First-principles data

[DFT (r2SCAN)] HfRh₃ [Pm-3m]: unit cell volume (4 atoms) = 60.02 Å³
[DFT (r2SCAN)] Fe₅Ni [Cmmm]: volume of the conventional unit cell (Z = 2) = 139.4 Å³, volume per atom = 11.62 Å³